{"compound": "cadmium beryllium selenide CdBeSe₂", "space_group": "Pna2₁", "system": "Al substitutional on Be (Al_{Be})", "method": "r2SCAN with HSE06 band edges", "(+1/0) CTL above the VBM [eV]": 2.78, "(+1/0) CTL below the CBM [eV]": 0.03}
{"compound": "FrIBr₂", "space_group": "R3̄m", "method": "r2SCAN+rVV10 shifted to the HSE06 gap", "refractive index extrapolated to infinite wavelength": 2.06, "high-frequency dielectric constant ε∞": 4.25, "n at 589 nm": 2.18, "long-wavelength birefringence": 0.820, "birefringence at 589 nm": 1.023, "direct optical absorption onset E_onset at 1 μm⁻¹ [eV]": 3.17}
{"compound": "SrCu3As2", "space_group": "C2/m", "method": "r²SCAN", "ε2 at 0.5 eV excluding the intraband (Drude) term": 26, "ε2 at 0.75 eV excluding the intraband (Drude) term": 18, "ε2 at 1 eV excluding the intraband (Drude) term": 12, "ε2 at 1.25 eV excluding the intraband (Drude) term": 11, "ε2 at 1.5 eV excluding the intraband (Drude) term": 8.9, "ε2 at 2 eV excluding the intraband (Drude) term": 11}
{"compound": "rubidium lithium scandium chloride Rb₂LiScCl₆", "space_group": "Fm3̄m", "method": "G0W0+BSE", "EB of the lowest-lying direct exciton [eV]": 1.653, "energy of the lowest optically active exciton [eV]": 6.051, "refractive index at 589 nm including excitonic effects": 1.734}
{"compound": "strontium copper neptunium selenide Sr₂Cu₂NpSe₅", "space_group": "C2/m", "method": "r2SCAN+rVV10 shifted to the HSE06 gap", "calculated offset of the absorption onset above the band gap [eV]": 0.12, "direct optical absorption onset E_onset at 10 μm⁻¹ [eV]": 1.87, "direct contribution to the absorption coefficient at 589 nm [per μm]": 12, "theoretical maximum power conversion efficiency of a 0.5 μm thick solar cell from direct absorption [%]": 29.6}
{"compound": "magnesium silicide Mg₉Si₅", "space_group": "P6₃/m", "system": "positive charge carriers (holes)", "method": "r2SCAN with spin–orbit coupling", "remark": "The undoped crystal's own electrons and holes change the coefficient by 10 μV/K or more up to 10¹⁹ per cm³ at 300 K, up to 10¹⁹ at 600 K and up to 10²⁰ at 900 K, and the second set's often at heavier doping and lower temperature too. Those values, of which some even have their sign reversed, hang on the gap, and on giving electrons and holes the same relaxation time. r2SCAN usually makes a gap too narrow. HSE06 gives these bands a gap of 0.17 eV", "maximum S²σ/τ at room temperature [×10¹⁰ W/(m K² s)]": 16, "maximum S²σ/τ at 600 K [×10¹⁰ W/(m K² s)]": 43}
{"compound": "L10 FeNi", "space_group": "P4/mmm", "system": "+1.2% uniaxial strain along [001]", "method": "GGA-PBEsol", "average strain perpendicular to the loading direction [%]": -0.432}
{"compound": "TlHSO₄", "space_group": "P2₁/m", "method": "r²SCAN", "conduction-band effective mass [mₑ]": 0.63}
{"compound": "CsKMo3O10", "space_group": "P-1", "system": "(011) surface, ending in O over O and CsO", "method": "r²SCAN", "surface energy γ [J m-2]": 0.22}
{"compound": "intermetallic MgRuZn₄", "space_group": "Immm", "method": "r²SCAN", "formation energy [eV/atom]": -0.16}
{"compound": "rutile vanadium(IV) oxide", "method": "HSE06", "maximum atom-resolved spin moment [μ_B]": 1.020}
{"compound": "Rb3GeF7", "space_group": "R-3m", "method": "r²SCAN", "mean atomic volume [Å3/atom]": 18.4}
{"compound": "Al₄NP₂As", "space_group": "Pmm2", "system": "+1% uniaxial strain along [001]", "method": "r²SCAN", "wavenumber of the lowest-lying optical phonon at the Brillouin zone centre (negative if imaginary) [cm^-1]": 103.9}
{"compound": "scandium iridium oxide Sc₃IrO₆", "space_group": "R3̄", "system": "native O interstitial (Oᵢ)", "method": "the study of a defect (r2SCAN, against HSE06's band edges)", "defect formation energy (DFE) with EF at the center of the band gap, under defect-favoring growth conditions [eV]": 0.65, "formation energy of the interstitial with the Fermi level at midgap, referenced to the pure element [eV]": -0.78, "formation energy of the defect on its preferred site (Fermi level at midgap, most favourable chemical potentials) [eV]": 0.65}
{"compound": "Mg4Nb2O9", "space_group": "P-3c1", "method": "r²SCAN", "volumetric mass density [g/cm3]": 4.39, "energy of cohesion [eV/atom]": 6.02}
{"compound": "nickel thiogallate (NiGa₂S₄)", "space_group": "C2/m", "system": "-1.5% uniaxial strain along [010]", "method": "r2SCAN+rVV10", "net magnetization [μB per atom]": 0.00}